{"formula": "Sc6Mg3O", "sg": "R-3m, No. 166", "xc": "DFT (r2SCAN)", "unit-cell volume (hexagonal axes) [Å³]": 1283, "number of formula units Z": 6}
{"formula": "UHf4N6", "sg": "Cmcm, No. 63", "xc": "r²SCAN+rVV10", "unit cell volume [Å³]": 541.6, "number of formula units Z": 4}